First-principles data

BiZnKSb (space group I4/mmm, no. 139) | DFT-r2SCAN | volume: 32.4 Å³/atom
AgCuZnGeTe4 (space group I-4) | DFT-HSE06 | volume: 29.1 Å³/atom
NpBa3Li2O6 (space group C2/m, no. 12) | DFT-r2SCAN | volume: 18.4 Å³/atom
Ni5B3 (space group P4/mmm, no. 123) | DFT-r2SCAN | volume: 9.0 Å³/atom
Bi2B6O9 (space group C2, no. 5) | r2SCAN+rVV10 | volume: 13.6 Å³/atom
Sr5Se2S2Te (space group Cm, no. 8) | BEEF-vdW | volume: 31.8 Å³/atom
Sr2Pd3ZnSi4 (space group P-4m2) | DFT-r2SCAN | volume: 18.6 Å³/atom
HfTi2N (space group Cmc21) | BEEF-vdW | volume: 15.0 Å³/atom
Ba4Te3F2 (space group C2/m, no. 12) | r2SCAN+rVV10 | volume: 33.6 Å³/atom
PbSc3 (space group P63/mmc, no. 194) | PET-OMat-S (machine-learned potential) | volume: 23.8 Å³/atom
FeSn0.5Zr1.5 (space group I4/mcm), random alloy | DFT-r2SCAN (remark: The cell didn't keep the structure that is given, since it was strained by 8%, so its values are those of a distorted form) | volume: 18.9 Å³/atom
SrBaGe (space group Pnma, no. 62) | LAK | volume: 37.7 Å³/atom